DFT results

- Tb2RhSn2 (C2/m): DFT (PBE) density 8.93 g/cm³, states at Fermi level 0.53 per eV per atom
- BaAuSnBi (Cmcm): r2SCAN+rVV10 density 8.99 g/cm³, energy above competing phases 33 meV/atom, cohesive energy 3.69 eV/atom, states at Fermi level 0.39 per eV per atom
- Mg4P2Te (R-3m): r2SCAN+rVV10 density 3.21 g/cm³, energy above competing phases 31 meV/atom, cohesive energy 3.25 eV/atom
- Th3O4S2 (Pnma): r2SCAN+rVV10 density 9.08 g/cm³, energy above competing phases 137 meV/atom, cohesive energy 7.62 eV/atom
- Y3C4Cl2 (C2/m): r2SCAN+rVV10 density 4.01 g/cm³, energy above competing phases 51 meV/atom, cohesive energy 6.30 eV/atom, states at Fermi level 0.23 per eV per atom
- GdCoGa2 (Cmmm): r2SCAN meta-GGA density 8.14 g/cm³, energy above competing phases 60 meV/atom, cohesive energy 4.10 eV/atom
- Cu2O(SeO4) (P-1): r2SCAN meta-GGA density 4.71 g/cm³, energy above competing phases 18 meV/atom, cohesive energy 3.76 eV/atom
- Ba2SrWO6 (R-3): r2SCAN meta-GGA density 6.73 g/cm³, energy above competing phases -39 meV/atom, cohesive energy 6.08 eV/atom
- NaAgGa2Te4 (I-4): r2SCAN meta-GGA density 5.00 g/cm³, energy above competing phases 28 meV/atom, cohesive energy 2.85 eV/atom
- NbSeI3 (C2/c): r2SCAN+rVV10 density 5.43 g/cm³, energy above competing phases 2 meV/atom, cohesive energy 3.40 eV/atom
- delta-TiH2 (Fm-3m): r2SCAN meta-GGA density 3.88 g/cm³, energy above competing phases -60 meV/atom, cohesive energy 3.66 eV/atom, states at Fermi level 0.50 per eV per atom; vs experiment: density = 3.738 g/cm³ (fcc, X-ray density); TiH2 (phase not stated): cohesive energy = 3.59 eV per atom
- Ta2Te (P4/nmm): DFT (PBE) density 11.93 g/cm³, cohesive energy 6.44 eV/atom, states at Fermi level 0.84 per eV per atom